Calculated properties

[r²SCAN] Nd₂NiCoO₆ (No. 14): volume of the conventional unit cell (Z = 2) = 222.6 Å³
[GGA-PBEsol] V5Ge3 (P63/mcm): unit-cell volume (Z = 2) = 217.6 Å³, volume per atom = 13.60 Å³
[r²SCAN] Ca₂Cu₂Ag (No. 127): volume of the conventional unit cell (10 atoms) = 214.2 Å³
[GGA-PBEsol] Cd3Hg2SeTe4 (Cm): cell volume = 661.5 Å³, number of formula units Z = 2
[GGA-PBE] In₂AlAs₃ (No. 156): unit cell volume = 164.1 Å³, number of formula units Z = 1, volume per atom = 27.36 Å³
[MACE-MPA-0 (machine-learned potential)] Sb₃Al₂GaP₂As₄ (No. 8): cell volume (24 atoms) = 590.0 Å³, volume per atom = 24.58 Å³
[BEEF-vdW] CdSnBr₆ (No. 148): unit-cell volume (hexagonal axes) = 780.6 Å³, number of formula units Z = 3
[HSE06] SrMg2Au2Sn2 (R-3m): cell volume V (hexagonal axes, 21 atoms) = 503.9 Å³